Simulation summary

Mn9Al [P4/nmm]; r²SCAN; unit cell volume (Z = 2): 295.6 Å³
orthorhombic YRuPd [Imma]; PBEsol; unit cell volume (Z = 4): 211.8 Å³
rhombohedral SrCo(SO4)2 [R-3]; r2SCAN+U; unit cell volume (hexagonal axes): 423.0 Å³; number of atoms in the cell: 36
rhombohedral HfSi4CGe4 [R3m]; PBEsol; unit cell volume (hexagonal axes): 588.8 Å³; number of atoms in the cell: 30; volume per atom: 19.63 Å³
body-centered cubic Au; rMS-RPBEl; unit cell volume (2 atoms): 34.42 Å³
Ag8Ge [I4/mmm]; r²SCAN; unit cell volume (18 atoms): 311.3 Å³
trigonal Rb2LiIrI6 [P-3m1]; r²SCAN; unit cell volume (Z = 1): 393.7 Å³
tetragonal NiCoB2 [I-4m2]; LDA; unit cell volume: 121.6 Å³; number of formula units Z: 4; volume per atom: 7.597 Å³